First-principles data

1. KTbGeS4 (P21), at 600 K: r²SCAN+rVV10 lattice thermal conductivity κ$_{L}$ of an individual 100 nm crystallite along the a axis 0.75 W/m-K, lattice thermal conductivity along the b axis within a single 100 nm grain 0.65 W/m-K, single-grain lattice thermal conductivity κ$_{l}$ (c axis, 100 nm grain) 0.37 W/m-K
2. V$_{2}$Si$_{2}$O$_{7}$ (#2), for T = 300 K: r²SCAN+U lattice thermal conductivity κ$_{L}$ of an individual 100 nm crystallite along the a axis 5.2 W/m-K, lattice thermal conductivity along the b axis within a single 100 nm grain 5.2 W/m-K, single-grain lattice thermal conductivity κ$_{l}$ (c axis, 100 nm grain) 4.9 W/m-K